Simulation summary

r2SCAN meta-GGA gives Pb3WO6 (space group P1) a unit cell volume of 159.6 Å³ and a number of atoms in the cell of 10.
DFT (PBE) gives VNi3GeSi3 (space group Pm) a unit cell volume of 103.4 Å³, a number of formula units Z of 1 and a volume per atom of 12.93 Å³.
DFT (PBEsol) predicts that Ca4HgTe4S (space group Immm) has a unit cell volume of 582.1 Å³ and a number of formula units Z of 2.
r2SCAN meta-GGA gives Mo3Cr3B4 (space group Amm2) a unit cell volume of 204.8 Å³ and a number of atoms in the cell of 20.